| crystal | space group | functional | result |
|---|---|---|---|
| HgPbSTe | R3m, #160 | B3PW91 | unit cell volume (hexagonal axes) 430.2 Å³; number of formula units Z 3 |
| Nb2VCrAs4 | P2/m, #10 | DFT (r2SCAN) | unit cell volume 138.2 Å³; number of formula units Z 1; volume per atom 17.27 Å³ |
| Cd3HgO4 | P2/m, #10 | r²SCAN+D3(BJ) | unit cell volume (8 atoms) 105.7 Å³ |
| Sc3AlN4 | Pm-3m, #221 | MACE-MPA-0 (machine-learned potential) | unit cell volume 87.03 Å³; number of formula units Z 1; volume per atom 10.88 Å³ |
| rock-salt HoAs | - | MACE-MPA-0 (machine-learned potential) | unit cell volume (Z = 4) 194.9 Å³; volume per atom 24.36 Å³ |
| Pd5Cu3 | P6_3/mcm, #193 | DFT-PBEsol | unit cell volume (Z = 2) 220.9 Å³; volume per atom 13.80 Å³ |
| RuNiGe2 | P2_1, #4 | DFT-PBE | unit cell volume 110.5 Å³; number of atoms in the cell 8; volume per atom 13.81 Å³ |
| PdGa2Br6Cl2 | C2/m | r²SCAN+rVV10 | unit cell volume (Z = 2) 653.2 Å³ |
| SiGe | Cc | GFN1-xTB (tight binding) | unit cell volume 739.7 Å³; number of formula units Z 16; volume per atom 23.11 Å³ |
| Fe6PtPdAg2 | P4mm, #99 | MACE-MPA-0 (machine-learned potential) | unit cell volume (10 atoms) 140.6 Å³ |
| TlInS | P31m, #157 | r²SCAN+rVV10 | unit cell volume 242.7 Å³; number of atoms in the cell 9 |
| ZrTi2Co | Pnma, #62 | DFT (r2SCAN) | unit cell volume (Z = 4) 271.4 Å³; volume per atom 16.96 Å³ |